Calculated properties

Ge₅Si₃Sn₂ (R3m, no. 160) by DFT (LDA) => unit cell volume (hexagonal axes) 693.1 Å³, number of atoms in the cell 30
BCaPd₂ (P6₂22, no. 180) by DFT-r2SCAN => volume of the unit cell 194.6 Å³, number of formula units Z 3
Cu₁₂GeSi₃ (P4/mmm, no. 123) by DFT-r2SCAN => unit-cell volume 189.1 Å³, number of formula units Z 1
ZrMnGe (P4/nmm) by DFT-r2SCAN => unit cell volume 104.7 Å³, number of formula units Z 2